Computed values

| formula | symmetry | theory | result |
|---|---|---|---|
| Sr3Fe2ScO9 | P-3m1, No. 164 | r2SCAN+U | ωp 2.22 eV; RMS Fermi velocity 3.88 ×10⁵ m/s; ρ0λ product 41.1 ×10⁻¹⁶ Ω m²; ħω_p,min 2.20 eV; maximum plasma frequency 2.23 eV; electrical resistivity times electron mean free path (ρ·λ) for transport along the best axis 40.7 ×10⁻¹⁶ Ω m² |
| Mo6Cr7 | R-3m, No. 166 | r²SCAN | ωp 3.11 eV; RMS Fermi velocity 2.21 ×10⁵ m/s; ρ0λ product 12.7 ×10⁻¹⁶ Ω m²; ħω_p,min 2.92 eV; maximum plasma frequency 3.46 eV; electrical resistivity times electron mean free path (ρ·λ) for transport along the best axis 10.1 ×10⁻¹⁶ Ω m² |
| NaPb2OsO6 | P2_1/c, No. 14 | r²SCAN | ωp 1.54 eV; RMS Fermi velocity 2.06 ×10⁵ m/s; ρ0λ product 46.4 ×10⁻¹⁶ Ω m²; ħω_p,min 1.40 eV; maximum plasma frequency 1.67 eV; electrical resistivity times electron mean free path (ρ·λ) for transport along the best axis 39.7 ×10⁻¹⁶ Ω m² |
| Y2AuTe | Cmcm, No. 63 | r2SCAN+rVV10 | ωp 2.77 eV; RMS Fermi velocity 3.95 ×10⁵ m/s; ρ0λ product 27.3 ×10⁻¹⁶ Ω m²; ħω_p,min 1.33 eV; maximum plasma frequency 4.03 eV; electrical resistivity times electron mean free path (ρ·λ) for transport along the best axis 13.4 ×10⁻¹⁶ Ω m² |
| CaLaPtZn | Amm2, No. 38 | r²SCAN | ωp 3.09 eV; RMS Fermi velocity 4.17 ×10⁵ m/s; ρ0λ product 23.7 ×10⁻¹⁶ Ω m²; ħω_p,min 2.94 eV; maximum plasma frequency 3.25 eV; electrical resistivity times electron mean free path (ρ·λ) for transport along the best axis 21.4 ×10⁻¹⁶ Ω m² |
| Ti3TaTe8 | R-3m | r2SCAN+rVV10 | ωp 2.39 eV; RMS Fermi velocity 3.89 ×10⁵ m/s; ρ0λ product 36.2 ×10⁻¹⁶ Ω m²; ħω_p,min 0.87 eV; maximum plasma frequency 2.86 eV; electrical resistivity times electron mean free path (ρ·λ) for transport along the best axis 25.6 ×10⁻¹⁶ Ω m² |
| Hf2Pd9Zn | P4/mmm, No. 123 | r²SCAN | ωp 3.74 eV; RMS Fermi velocity 4.08 ×10⁵ m/s; ρ0λ product 17.5 ×10⁻¹⁶ Ω m²; ħω_p,min 2.49 eV; maximum plasma frequency 4.23 eV; electrical resistivity times electron mean free path (ρ·λ) for transport along the best axis 14.8 ×10⁻¹⁶ Ω m² |
| Ta3Mo8 | C2/m, No. 12 | r²SCAN | ωp 6.53 eV; RMS Fermi velocity 7.74 ×10⁵ m/s; ρ0λ product 9.38 ×10⁻¹⁶ Ω m²; ħω_p,min 6.26 eV; maximum plasma frequency 6.79 eV; electrical resistivity times electron mean free path (ρ·λ) for transport along the best axis 8.85 ×10⁻¹⁶ Ω m² |
| Zr3RhS | Cmcm, No. 63 | r²SCAN | ωp 3.12 eV; RMS Fermi velocity 4.45 ×10⁵ m/s; ρ0λ product 23.7 ×10⁻¹⁶ Ω m²; ħω_p,min 2.12 eV; maximum plasma frequency 4.00 eV; electrical resistivity times electron mean free path (ρ·λ) for transport along the best axis 16.2 ×10⁻¹⁶ Ω m² |
| CsRb2HfBr8 | P2/m, No. 10 | r2SCAN+rVV10 | ωp 1.98 eV; RMS Fermi velocity 10.5 ×10⁵ m/s; ρ0λ product 132 ×10⁻¹⁶ Ω m²; ħω_p,min 0.01 eV; maximum plasma frequency 3.43 eV; electrical resistivity times electron mean free path (ρ·λ) for transport along the best axis 43.8 ×10⁻¹⁶ Ω m² |
| YCuGa2 | Cmcm, No. 63 | r²SCAN | ωp 5.43 eV; RMS Fermi velocity 6.83 ×10⁵ m/s; ρ0λ product 12.0 ×10⁻¹⁶ Ω m²; ħω_p,min 4.78 eV; maximum plasma frequency 5.77 eV; electrical resistivity times electron mean free path (ρ·λ) for transport along the best axis 10.4 ×10⁻¹⁶ Ω m² |
| CaLaN | P3m1, No. 156 | r2SCAN+rVV10 | ωp 1.77 eV; RMS Fermi velocity 2.14 ×10⁵ m/s; ρ0λ product 37.8 ×10⁻¹⁶ Ω m²; ħω_p,min 1.76 eV; maximum plasma frequency 1.77 eV; electrical resistivity times electron mean free path (ρ·λ) for transport along the best axis 35.5 ×10⁻¹⁶ Ω m² |
| CaGa6 | P4/mmm, No. 123 | r²SCAN | ωp 5.36 eV; RMS Fermi velocity 9.23 ×10⁵ m/s; ρ0λ product 16.5 ×10⁻¹⁶ Ω m²; ħω_p,min 3.03 eV; maximum plasma frequency 6.21 eV; electrical resistivity times electron mean free path (ρ·λ) for transport along the best axis 12.6 ×10⁻¹⁶ Ω m² |
| Mg3Pd20Si6 | Fm-3m | r²SCAN | ωp 3.09 eV; RMS Fermi velocity 3.82 ×10⁵ m/s; ρ0λ product 20.8 ×10⁻¹⁶ Ω m² |
| Ag3PuI2Cl6 | C2/m, No. 12 | r2SCAN+U | ωp 0.93 eV; RMS Fermi velocity 1.38 ×10⁵ m/s; ρ0λ product 85.0 ×10⁻¹⁶ Ω m²; ħω_p,min 0.62 eV; maximum plasma frequency 1.14 eV; electrical resistivity times electron mean free path (ρ·λ) for transport along the best axis 63.5 ×10⁻¹⁶ Ω m² |
| Pt3Ga2Bi | Cmcm, No. 63 | r²SCAN | ωp 5.13 eV; RMS Fermi velocity 7.16 ×10⁵ m/s; ρ0λ product 14.3 ×10⁻¹⁶ Ω m²; ħω_p,min 4.63 eV; maximum plasma frequency 5.48 eV; electrical resistivity times electron mean free path (ρ·λ) for transport along the best axis 12.4 ×10⁻¹⁶ Ω m² |
| ZnAs | Cm | r²SCAN | ωp 1.70 eV; RMS Fermi velocity 4.98 ×10⁵ m/s; ρ0λ product 97.1 ×10⁻¹⁶ Ω m²; ħω_p,min 0.80 eV; maximum plasma frequency 2.34 eV; electrical resistivity times electron mean free path (ρ·λ) for transport along the best axis 65.7 ×10⁻¹⁶ Ω m² |
| EuC2 | C2/c | r²SCAN | ωp 1.04 eV; RMS Fermi velocity 1.07 ×10⁵ m/s; ρ0λ product 70.0 ×10⁻¹⁶ Ω m²; ħω_p,min 0.53 eV; maximum plasma frequency 1.37 eV; electrical resistivity times electron mean free path (ρ·λ) for transport along the best axis 43.7 ×10⁻¹⁶ Ω m² |
| CoGa | P2_1, No. 4 | r²SCAN | ωp 1.88 eV; RMS Fermi velocity 1.75 ×10⁵ m/s; ρ0λ product 25.7 ×10⁻¹⁶ Ω m²; ħω_p,min 1.20 eV; maximum plasma frequency 2.45 eV; electrical resistivity times electron mean free path (ρ·λ) for transport along the best axis 15.2 ×10⁻¹⁶ Ω m² |
| MnRh5Ir2 | I4/mmm, No. 139 | r²SCAN | ωp 5.52 eV; RMS Fermi velocity 4.28 ×10⁵ m/s; ρ0λ product 7.50 ×10⁻¹⁶ Ω m²; ħω_p,min 4.51 eV; maximum plasma frequency 5.97 eV; electrical resistivity times electron mean free path (ρ·λ) for transport along the best axis 6.59 ×10⁻¹⁶ Ω m² |
| Y2Si | P-62m, No. 189 | r²SCAN | ωp 2.01 eV; RMS Fermi velocity 3.41 ×10⁵ m/s; ρ0λ product 44.3 ×10⁻¹⁶ Ω m²; ħω_p,min 1.38 eV; maximum plasma frequency 2.88 eV; electrical resistivity times electron mean free path (ρ·λ) for transport along the best axis 21.8 ×10⁻¹⁶ Ω m² |
| LaTiNbIr2 | I-4m2, No. 119 | r²SCAN | ωp 3.79 eV; RMS Fermi velocity 4.52 ×10⁵ m/s; ρ0λ product 16.0 ×10⁻¹⁶ Ω m²; ħω_p,min 2.51 eV; maximum plasma frequency 4.29 eV; electrical resistivity times electron mean free path (ρ·λ) for transport along the best axis 12.7 ×10⁻¹⁶ Ω m² |
| YSc2Zn9 | R-3m, No. 166 | r²SCAN | ωp 4.35 eV; RMS Fermi velocity 4.66 ×10⁵ m/s; ρ0λ product 13.0 ×10⁻¹⁶ Ω m²; ħω_p,min 4.08 eV; maximum plasma frequency 4.48 eV; electrical resistivity times electron mean free path (ρ·λ) for transport along the best axis 12.3 ×10⁻¹⁶ Ω m² |
| La2Ni3SnGe4 | P-4m2, No. 115 | r²SCAN | ωp 3.70 eV; RMS Fermi velocity 5.19 ×10⁵ m/s; ρ0λ product 19.9 ×10⁻¹⁶ Ω m²; ħω_p,min 1.99 eV; maximum plasma frequency 4.31 eV; electrical resistivity times electron mean free path (ρ·λ) for transport along the best axis 15.1 ×10⁻¹⁶ Ω m² |